Task: estimate the DFT-r2SCAN result for Y$_{2}$PdN$_{2}$ (space group I4/mmm).
Answer: plasmonic quality −ε1/ε2 at 633 nm 0.08, sunlight absorbed by an opaque piece 58 %, daylight through a 10 nm film 51 %, width of hyperbolic range 0.00 eV and mean interband ε2 from 800 to 2500 nm 13

Task: estimate the DFT-r2SCAN result for NiRh$_{2}$S$_{2}$ (space group Ibam).
Answer: plasmonic quality −ε1/ε2 at 633 nm 0.12, sunlight absorbed by an opaque piece 39 %, daylight through a 10 nm film 16 %, width of hyperbolic range 0.00 eV and mean interband ε2 from 800 to 2500 nm 45